- Ag4CuCl5 [R3m], +1.6% biaxial strain in the (0001) plane: HSE06 hybrid DFT strain component in the direction normal to (0001) -1.798 %